First-principles data

Within PBEsol+DMFT, Ru₂LaSb₂ [No. 69] is found to have an electronic heat capacity coefficient γ of 7.790 mJ/(mol K²).

Ga₅NiMg [No. 123] was studied in PBEsol+DMFT, where its electronic heat capacity coefficient γ equals 7.399 mJ/(mol K²).

ReRh3 [P63/mmc] was studied in PBEsol+DMFT, where its electronic heat capacity coefficient γ equals 11.756 mJ/(mol K²).

AlNb₂Sc [No. 123] was studied in PBEsol+DMFT, where its electronic heat capacity coefficient γ equals 6.212 mJ/(mol K²).

SmFe2C2 [I4/mmm] (+1.5% biaxial strain in the (100) plane) was studied in PBEsol+DMFT, where its electronic heat capacity coefficient γ equals 7.225 mJ/(mol K²).

Ru₂Nb₃Hf [No. 123] was studied in PBEsol+DMFT, where its electronic heat capacity coefficient γ equals 17.052 mJ/(mol K²).

GaIrTiBa [No. 216] was studied in PBEsol+DMFT, where its electronic heat capacity coefficient γ equals 1.596 mJ/(mol K²).

Within PBEsol+DMFT, VTiGe [No. 139] (+0.5% [100] uniaxial strain) is found to have an electronic heat capacity coefficient γ of 4.908 mJ/(mol K²).

Within PBEsol+DMFT, HfTiNbC3 [I4mm] is found to have an electronic heat capacity coefficient γ of 3.804 mJ/(mol K²).

Within PBEsol+DMFT, Mo₆WCo [No. 12] (remark: not the ground state) is found to have an electronic heat capacity coefficient γ of 36.176 mJ/(mol K²).

Within PBEsol+DMFT, RuNi7 [Fm-3m] is found to have an electronic heat capacity coefficient γ of 88.64 mJ/(mol K²).

Within PBEsol+DMFT, Ni₂Cu₂AsP [No. 99] is found to have an electronic heat capacity coefficient γ of 10.032 mJ/(mol K²).

Mo₂CSi [No. 31] was studied in PBEsol+DMFT, where its electronic heat capacity coefficient γ equals 5.892 mJ/(mol K²).

Within PBEsol+DMFT, VWC₂ [No. 166] is found to have an electronic heat capacity coefficient γ of 5.700 mJ/(mol K²).

PdZr₂Si₂ [No. 71] (at 6 gigapascals) was studied in PBEsol+DMFT, where its electronic heat capacity coefficient γ equals 6.865 mJ/(mol K²).

Al₃NiHf₂ [No. 166] was studied in PBEsol+DMFT, where its electronic heat capacity coefficient γ equals 10.944 mJ/(mol K²).

Ti4Al5 [I4/mmm] was studied in PBEsol+DMFT, where its electronic heat capacity coefficient γ equals 22.365 mJ/(mol K²).

V₂CS [No. 194] was studied in PBEsol+DMFT, where its electronic heat capacity coefficient γ equals 8.944 mJ/(mol K²).

Ni₂La₃S₆ [No. 139] was studied in PBEsol+DMFT, where its electronic heat capacity coefficient γ equals 34.87 mJ/(mol K²).

Within PBEsol+DMFT, PtPd2 [P-3m1] (+1% biaxial strain in the (0001) plane) is found to have an electronic heat capacity coefficient γ of 11.913 mJ/(mol K²).

Zr4NiGe [P4/mcc] (at 6 GPa) was studied in PBEsol+DMFT, where its electronic heat capacity coefficient γ equals 14.646 mJ/(mol K²).

Within PBEsol+DMFT, the (100) surface of SrNiSi3 [I4mm] (6.2 Å film) is found to have an electronic heat capacity coefficient γ of 6.585 mJ/(mol K²).

Within PBEsol+DMFT, the Ni₃Mg(0001) surface [No. 194] (4.1 Å thick) is found to have an electronic heat capacity coefficient γ of 62.28 mJ/(mol K²).

MgZrFe4 [F-43m] was studied in PBEsol+DMFT, where its electronic heat capacity coefficient γ equals 102.00 mJ/(mol K²).

Al₃WCo₂ [No. 115] was studied in PBEsol+DMFT, where its electronic heat capacity coefficient γ equals 15.552 mJ/(mol K²).

NiMn₄Ta₅ [No. 123] was studied in PBEsol+DMFT, where its electronic heat capacity coefficient γ equals 17.01 mJ/(mol K²).

Within PBEsol+DMFT, Rh₂Sr₂GeSi [No. 99] (under biaxial strain of -3% in the (001) plane) is found to have an electronic heat capacity coefficient γ of 6.864 mJ/(mol K²).

Co₄Ir₃ [No. 44] was studied in PBEsol+DMFT (remark: not the ground state), where its electronic heat capacity coefficient γ equals 60.564 mJ/(mol K²).

Within PBEsol+DMFT, ZnCo₂RuSc₄ [No. 166] is found to have an electronic heat capacity coefficient γ of 15.336 mJ/(mol K²).

Heusler GaNi₂V was studied in PBEsol+DMFT, where its electronic heat capacity coefficient γ equals 10.028 mJ/(mol K²).

V2Pt3S4Se6 [P3m1] (-1.5% biaxial strain in the (0001) plane) was studied in PBEsol+DMFT, where its electronic heat capacity coefficient γ equals 85.25 mJ/(mol K²).

Co₂Ta [No. 227] (under biaxial strain of +1.5% in the (001) plane, other dimensions fixed) was studied in PBEsol+DMFT, where its electronic heat capacity coefficient γ equals 18.705 mJ/(mol K²).